Co3AgC (Pm-3m)
functional: DFT-PBEsol
unit cell volume: 53.17 Å³
number of atoms in the cell: 5